Computed values

Crystal, Symmetry, System, Theory, Remark, Formation energy with Fermi level in mid gap [eV]
orthorhombic SiS₂, -, "P_Si center, growth conditions giving the lowest defect formation energy", r2SCAN+rVV10 with HSE06 band edges, -, 1.14
CuAuSe4, P21/m, "Cl on Se's site, site 2e at 0.65 0.25 0.07, in the growth that favours it most", r2SCAN with HSE06 band edges, further charges may be stable, 1.08
orthorhombic MgSeO₃, Pnma, "Cu_Mg center, growth conditions giving the lowest defect formation energy", r2SCAN with HSE06 band edges, -, 0.49
rhombohedral BaMg(CO₃)₂, R-3, "Va_O center, growth conditions giving the lowest defect formation energy", r2SCAN with HSE06 band edges, -, 2.26
rutile SnO₂, P4₂/mnm, "In_Sn center, growth conditions giving the lowest defect formation energy", r2SCAN with HSE06 band edges, further charges may be stable, 1.54
monoclinic MgTi₂O₂(PO₄)₂, P2₁/c, "Hᵢ center, growth conditions giving the lowest defect formation energy", r2SCAN with HSE06 band edges, further charges may be stable, -0.39
Ti3O3N2, Cmcm, "Tm on Ti's site, site 4c at 0 0.2 0.25, in equilibrium with the phases into which the crystal would decompose", r2SCAN with HSE06 band edges, -, 2.18
rhombohedral Al₂(CN₂)₃, R-3c, "N_Al center, atomic chemical potentials pinned by the products of host decomposition", r2SCAN with HSE06 band edges, -, 6.93
trigonal SrCa₂P₂, P-3m1, "Va_P center, growth conditions giving the lowest defect formation energy", r2SCAN+rVV10 with HSE06 band edges, further charges may be stable, 0.10
GaAl7N8, Cm, "interstitial Al, in the growth that favours it most", r2SCAN with HSE06 band edges, -, 7.46
monoclinic Rb₂SrThS₄, P2/m, "Va_Sr center, growth conditions giving the lowest defect formation energy", r2SCAN+rVV10 with HSE06 band edges, further charges may be stable, 1.95
monoclinic HfSe₃, P2₁/m, "I_Se center, 2e (0.74, 0.25, 0.45), under optimal growth conditions for forming this defect", r2SCAN+rVV10 with HSE06 band edges, further charges may be stable, 1.89
tetragonal MgHg₂CdTe₄, I-42m, "Va_Hg center, growth conditions giving the lowest defect formation energy", r2SCAN+rVV10 with HSE06 band edges, -, 1.31
HgZn3Te4, Pmn21, "Hg vacancy, in the growth that favours it most", r2SCAN+rVV10 with HSE06 band edges, further charges may be stable, 0.54
α-Al₂O₃, R-3c, "C_O center, growth conditions giving the lowest defect formation energy", r2SCAN with HSE06 band edges, further charges may be stable, 4.52
tetragonal Ti₂Pd₂AlSb, I-42d, "Va_Ti center, growth conditions giving the lowest defect formation energy", r2SCAN with HSE06 band edges, further charges may be stable, 2.86
tetragonal Cd₂SnGeP₄, I-4, "O_P center, growth conditions giving the lowest defect formation energy", r2SCAN with HSE06 band edges, further charges may be stable, 1.76
monoclinic Ba₅Bi₂O₁₀, Cc, "Va_O center, lattice site 4a (0.45 0.42 0.37), host decomposition products as atomic reservoirs", r2SCAN with HSE06 band edges, -, 0.07
cubic Ag₃TaS₄, P-43m, "Ag_Ta center, growth conditions giving the lowest defect formation energy", r2SCAN+rVV10 with HSE06 band edges, further charges may be stable, 2.65
orthorhombic HoCuS₂, Pnma, "Hoᵢ center, growth conditions giving the lowest defect formation energy", r2SCAN with HSE06 band edges, -, 3.42
orthorhombic Ca₂SnO₄, Pbam, "Al_Sn center, growth conditions giving the lowest defect formation energy", r2SCAN with HSE06 band edges, -, 1.16
orthorhombic Ba₂AlSbSe₅, Cmc2₁, "Va_Se center, 4a site, fractional coordinates 0, 0.29, 0.01, growth limit where the defect forms most readily", r2SCAN+rVV10 with HSE06 band edges, further charges may be stable, 1.71
cubic MgCd₇Te₈, F-43m, "Va_Cd center, 4b lattice site, (x, y, z) = (0.5, 0.5, 0.5), growth limit where this defect forms most easily", r2SCAN+rVV10 with HSE06 band edges, further charges may be stable, 1.20
monoclinic Ag₂Al₂SeS₃, C2, "vanadium on the aluminum site, growth conditions giving the lowest defect formation energy", r2SCAN with HSE06 band edges, -, 0.71
monoclinic InSe, C2/m, "As on Se's site, in the growth that favours it most", r2SCAN+rVV10 with HSE06 band edges, -, 0.78
orthorhombic Mg₂OSe, Pmmn, "Va_O center, growth conditions giving the lowest defect formation energy", r2SCAN with HSE06 band edges, further charges may be stable, 0.92
γ-Ba₄Ta₂O₉, P6₃/m, "Ti_Ta center, growth conditions giving the lowest defect formation energy", r2SCAN with HSE06 band edges, -, 0.04
monoclinic Au₃SnP₇, P2₁/m, "Va_Sn center, growth conditions giving the lowest defect formation energy", r2SCAN with HSE06 band edges, further charges may be stable, 2.78
SrY2Si3O10, P-1, "La on Sr's site, in the growth that favours it most", r2SCAN with HSE06 band edges, further charges may be stable, -0.72
CuAlGeS4, I-4, "N on S's site, in the growth that favours it most", r2SCAN with HSE06 band edges, -, 2.06
monoclinic RbH₂PO₃, P2₁/c, "Sr_Rb center, Wyckoff position 4e at (0.05, 0.02, 0.23), chemical potentials fixed by the host's decomposition products", r2SCAN with HSE06 band edges, -, 0.91
monoclinic BaW₂TeO₉, P2₁, "Va_O center, 2a site, fractional coordinates 0.21, 0.68, 0.06, growth limit where the defect forms most readily", r2SCAN with HSE06 band edges, further charges may be stable, 0.35